Calculated properties

[PET-OMat-S (machine-learned potential)] ThRu2Si2 in I4/mmm, No. 139: cell volume = 174.0 Å³, number of atoms in the cell = 10, volume per atom = 17.40 Å³
[r²SCAN0] Ca24CuMg7O32 in Fmmm: volume of the unit cell (Z = 4) = 3213 Å³
[GGA-PBEsol] Ni6GaAs in P4/mmm, No. 123: conventional cell volume (8 atoms) = 87.93 Å³
[HSE] NaBaMnTaO6 in F-43m, No. 216: cell volume (Z = 4) = 471.6 Å³
[HSEsol] SrCaAl in P4/nmm, No. 129: cell volume (6 atoms) = 211.6 Å³, volume per atom = 35.27 Å³
[GGA-PBEsol] ScCu3In2O6 in C2/m: unit cell volume (24 atoms) = 321.0 Å³
[rigid-ion Morse (force field)] SnGeO4 in P21/c, No. 14: volume of the unit cell = 127.4 Å³, number of formula units Z = 2, volume per atom = 10.62 Å³
[r²SCAN] HfZr11Si6 in Fmm2: cell volume V = 1391 Å³, number of atoms in the cell = 72, volume per atom = 19.32 Å³
[GGA-PBE] NbRuAgAl in I-4m2, No. 119: conventional cell volume = 128.2 Å³, number of atoms in the cell = 8
[GGA-PBEsol] Ga3AlSb4 in Amm2: conventional cell volume = 459.0 Å³, number of formula units Z = 2
[DFT-LDA] BeCdSeTe in Pmm2, No. 25: volume of the unit cell = 96.68 Å³, number of atoms in the cell = 4
[r²SCAN] SnPtTe4 in Imma, No. 74: unit-cell volume = 765.3 Å³, number of formula units Z = 4
[r²SCAN+rVV10] Cr2S3 in C2/m, No. 12: cell volume V (Z = 4) = 347.4 Å³
[r²SCAN+rVV10] Rb2GeCl5F in I4mm: conventional cell volume = 458.1 Å³, number of atoms in the cell = 18, volume per atom = 25.45 Å³
[r²SCAN] PbInF4 in P-1: unit cell volume (12 atoms) = 204.5 Å³, volume per atom = 17.04 Å³
[r²SCAN] FeNi4Ga6 in Immm, No. 71: unit-cell volume = 280.1 Å³, number of formula units Z = 2
[r²SCAN] SrAl2HfO6 in R32, No. 155: unit cell volume (hexagonal axes) = 305.3 Å³, number of formula units Z = 3
[r²SCAN] Sr2YAgSe4 in P2/m, No. 10: volume of the unit cell = 218.6 Å³, number of formula units Z = 1
[r²SCAN] PdAu3Al2 in C2/m, No. 12: volume of the unit cell = 388.1 Å³, number of atoms in the cell = 24
[r²SCAN+SOC] Zr2MoCu in P4/mmm, No. 123: conventional cell volume = 71.96 Å³, number of atoms in the cell = 4
[r²SCAN] TiTaS3 in P21/m: unit cell volume (10 atoms) = 177.1 Å³
[vdW-DF] MgTaRu2 in P4/mmm, No. 123: unit cell volume (4 atoms) = 64.64 Å³, volume per atom = 16.16 Å³
[GGA-PBEsol] Rh4CoNi5 in C2/m, No. 12: conventional cell volume = 235.5 Å³, number of formula units Z = 2
[r²SCAN] Sc5ZrN6 in C2/m: cell volume = 275.3 Å³, number of atoms in the cell = 24, volume per atom = 11.47 Å³